* InNbS<sub>3</sub> in P2<sub>1</sub>/m, No. 11: PBEsol+DMFT electronic heat capacity coefficient γ 2.375 mJ/(mol K²)